Calculated properties

With r2SCAN meta-GGA, we obtain for SrRhIr2Ga4 [R-3m] an E_hull of 62 meV atom⁻¹, a cohesion energy of 4.71 eV per atom, a total DOS at the Fermi energy of 0.42 per eV per atom, a bare electronic specific heat coefficient γ of 8.00 mJ/(mol K²), a ρ_calc of 10 g cm⁻³ and a formation energy with SOC of -0.593 eV per atom.